Calculated properties

Pd1 Sr1 (P6₃/mmc) by r2SCAN => N_4d(E_F) of Sr in states/(eV·Sr atom) 0.39, N_4d(E_F) of Pd in states/(eV·Pd atom) 0.087
Bi3 La8 Sb3 (C2) by r2SCAN+rVV10 => N_5d(E_F) of La in states/(eV·La atom) 1.49, N_4f(E_F) of La in states/(eV·La atom) 0.11, N_6s(E_F) of Bi in states/(eV·Bi atom) 0.008, N_6p(E_F) of Bi in states/(eV·Bi atom) 0.13, N_5s(E_F) of Sb in states/(eV·Sb atom) 0.009, N_5p(E_F) of Sb in states/(eV·Sb atom) 0.12
Ca1 Cu1 In1 (Pnma) by r2SCAN => N_3d(E_F) of Ca in states/(eV·Ca atom) 0.31, N_3d(E_F) of Cu in states/(eV·Cu atom) 0.067, N_5s(E_F) of In in states/(eV·In atom) 0.037, N_5p(E_F) of In in states/(eV·In atom) 0.52
Cu1 Ni4 Ta1 (F4̄3m) by r2SCAN => N_5d(E_F) of Ta in states/(eV·Ta atom) 0.47, N_3d(E_F) of Ni in states/(eV·Ni atom) 0.64, N_3d(E_F) of Cu in states/(eV·Cu atom) 0.080
YNiCuGa2 (I-4m2) by r2SCAN => N_4d(E_F) of Y in states/(eV·Y atom) 0.91, N_3d(E_F) of Ni in states/(eV·Ni atom) 0.76, N_3d(E_F) of Cu in states/(eV·Cu atom) 0.15, N_4s(E_F) of Ga in states/(eV·Ga atom) 0.048, N_4p(E_F) of Ga in states/(eV·Ga atom) 0.45
Ba1 Ca1 La1 (P4/nmm) by r2SCAN => N_5d(E_F) of Ba in states/(eV·Ba atom) 1.13, N_3d(E_F) of Ca in states/(eV·Ca atom) 0.46, N_5d(E_F) of La in states/(eV·La atom) 0.82, N_4f(E_F) of La in states/(eV·La atom) 0.067
Pt4 Rh1 W1 (Pmmm) by r2SCAN => N_5d(E_F) of W in states/(eV·W atom) 0.62, N_4d(E_F) of Rh in states/(eV·Rh atom) 1.25, N_5d(E_F) of Pt in states/(eV·Pt atom) 0.48
Sr2Au3Ga4Si2 (Cmmm) by r2SCAN => N_4d(E_F) of Sr in states/(eV·Sr atom) 0.36, N_5d(E_F) of Au in states/(eV·Au atom) 0.079, N_4s(E_F) of Ga in states/(eV·Ga atom) 0.055, N_4p(E_F) of Ga in states/(eV·Ga atom) 0.33, N_3p(E_F) of Si in states/(eV·Si atom) 0.35
Ga1 Hf1 Pt2 (P6₃/mmc) by r2SCAN => N_5d(E_F) of Pt in states/(eV·Pt atom) 0.18, N_5d(E_F) of Hf in states/(eV·Hf atom) 0.60, N_4s(E_F) of Ga in states/(eV·Ga atom) 0.030, N_4p(E_F) of Ga in states/(eV·Ga atom) 0.45
Mg1 Sc1 Y3 (C2/m) by r2SCAN => N_4d(E_F) of Y in states/(eV·Y atom) 0.71, N_3d(E_F) of Sc in states/(eV·Sc atom) 0.75
YCoRh2B (P4/mmm) by r2SCAN => N_4d(E_F) of Y in states/(eV·Y atom) 0.051, N_3d(E_F) of Co in states/(eV·Co atom) 0.63, N_4d(E_F) of Rh in states/(eV·Rh atom) 0.36, N_2p(E_F) of B in states/(eV·B atom) 0.051
Mg6 Zn7 (R3̄m) by r2SCAN => N_3d(E_F) of Zn in states/(eV·Zn atom) 0.006
Zr2MnAl3 (P63/mmc) by r2SCAN => N_4d(E_F) of Zr in states/(eV·Zr atom) 0.85, N_3d(E_F) of Mn in states/(eV·Mn atom) 0.49, N_3p(E_F) of Al in states/(eV·Al atom) 0.12
C1 La1 Y1 (Pmmn) by r2SCAN+rVV10 => N_5d(E_F) of La in states/(eV·La atom) 0.89, N_4f(E_F) of La in states/(eV·La atom) 0.057, N_4d(E_F) of Y in states/(eV·Y atom) 0.78, N_2p(E_F) of C in states/(eV·C atom) 0.12
Ag2 Cs1 F7 Hg2 (I4/mmm) by r2SCAN => N_4d(E_F) of Ag in states/(eV·Ag atom) 0.10, N_5d(E_F) of Hg in states/(eV·Hg atom) 0.00, N_2p(E_F) of F in states/(eV·F atom) 0.011
Ca1 La3 Ru1 (Cm) by r2SCAN => N_3d(E_F) of Ca in states/(eV·Ca atom) 0.40, N_5d(E_F) of La in states/(eV·La atom) 0.98, N_4f(E_F) of La in states/(eV·La atom) 0.086, N_4d(E_F) of Ru in states/(eV·Ru atom) 0.17
YFeSi2 (P21/m) by r2SCAN => N_4d(E_F) of Y in states/(eV·Y atom) 0.38, N_3d(E_F) of Fe in states/(eV·Fe atom) 0.70, N_3p(E_F) of Si in states/(eV·Si atom) 0.13
ZrRhIrZn (F-43m) by r2SCAN => N_4d(E_F) of Zr in states/(eV·Zr atom) 0.14, N_4d(E_F) of Rh in states/(eV·Rh atom) 0.14, N_5d(E_F) of Ir in states/(eV·Ir atom) 0.097, N_3d(E_F) of Zn in states/(eV·Zn atom) 0.003
Ag2 Br8 Tc1 Tl1 (P1̄) by r2SCAN+rVV10 => N_6s(E_F) of Tl in states/(eV·Tl atom) 0.36, N_6p(E_F) of Tl in states/(eV·Tl atom) 0.003, N_4d(E_F) of Ag in states/(eV·Ag atom) 0.028, N_4d(E_F) of Tc in states/(eV·Tc atom) 0.076, N_4p(E_F) of Br in states/(eV·Br atom) 0.089
ScNiPtGa (P-3m1) by r2SCAN => N_3d(E_F) of Sc in states/(eV·Sc atom) 0.61, N_3d(E_F) of Ni in states/(eV·Ni atom) 0.54, N_5d(E_F) of Pt in states/(eV·Pt atom) 0.17, N_4s(E_F) of Ga in states/(eV·Ga atom) 0.037, N_4p(E_F) of Ga in states/(eV·Ga atom) 0.63
Ge1 Ni6 Ti1 (P4/mmm) by r2SCAN => N_3d(E_F) of Ti in states/(eV·Ti atom) 0.17, N_3d(E_F) of Ni in states/(eV·Ni atom) 0.34, N_4s(E_F) of Ge in states/(eV·Ge atom) 0.011, N_4p(E_F) of Ge in states/(eV·Ge atom) 0.18
Ag1 K2 (P6/mmm) by r2SCAN => N_4d(E_F) of Ag in states/(eV·Ag atom) 0.008
La2 S1 Se1 (R3̄m) by r2SCAN+rVV10 => N_5d(E_F) of La in states/(eV·La atom) 0.69, N_4f(E_F) of La in states/(eV·La atom) 0.17, N_4p(E_F) of Se in states/(eV·Se atom) 0.060, N_3p(E_F) of S in states/(eV·S atom) 0.046
Ag1 Ca2 Zn3 (Fmmm) by r2SCAN => N_3d(E_F) of Ca in states/(eV·Ca atom) 0.51, N_4d(E_F) of Ag in states/(eV·Ag atom) 0.027, N_3d(E_F) of Zn in states/(eV·Zn atom) 0.005
In4 Mg1 Y5 (P4/mmm) by r2SCAN => N_4d(E_F) of Y in states/(eV·Y atom) 0.81, N_5s(E_F) of In in states/(eV·In atom) 0.026, N_5p(E_F) of In in states/(eV·In atom) 0.18
Hf3Co4Zn (R-3m) by r2SCAN => N_5d(E_F) of Hf in states/(eV·Hf atom) 0.34, N_3d(E_F) of Co in states/(eV·Co atom) 0.20, N_3d(E_F) of Zn in states/(eV·Zn atom) 0.007
Ge1 Si1 Ta2 Y2 (P4mm) by r2SCAN => N_4d(E_F) of Y in states/(eV·Y atom) 0.38, N_5d(E_F) of Ta in states/(eV·Ta atom) 0.42, N_4s(E_F) of Ge in states/(eV·Ge atom) 0.004, N_4p(E_F) of Ge in states/(eV·Ge atom) 0.060, N_3p(E_F) of Si in states/(eV·Si atom) 0.056
Al5 Co4 Pt1 (P4/mmm) by r2SCAN => N_3d(E_F) of Co in states/(eV·Co atom) 0.34, N_5d(E_F) of Pt in states/(eV·Pt atom) 0.25, N_3p(E_F) of Al in states/(eV·Al atom) 0.13
Ag1 Ba6 P2 (P3̄1m) by r2SCAN+rVV10 => N_5d(E_F) of Ba in states/(eV·Ba atom) 0.51, N_4d(E_F) of Ag in states/(eV·Ag atom) 0.005, N_3p(E_F) of P in states/(eV·P atom) 0.19
P3 S2 Sc6 Te1 (C2/m) by r2SCAN => N_3d(E_F) of Sc in states/(eV·Sc atom) 0.65, N_3p(E_F) of P in states/(eV·P atom) 0.056, N_5s(E_F) of Te in states/(eV·Te atom) 0.003, N_5p(E_F) of Te in states/(eV·Te atom) 0.088, N_3p(E_F) of S in states/(eV·S atom) 0.061
Au4 Ca3 Y1 (Im3̄m) by r2SCAN => N_3d(E_F) of Ca in states/(eV·Ca atom) 0.51, N_4d(E_F) of Y in states/(eV·Y atom) 1.15, N_5d(E_F) of Au in states/(eV·Au atom) 0.065
Ir1 Pd1 Y2 (Fm3̄m) by r2SCAN => N_4d(E_F) of Y in states/(eV·Y atom) 0.44, N_5d(E_F) of Ir in states/(eV·Ir atom) 0.28, N_4d(E_F) of Pd in states/(eV·Pd atom) 0.17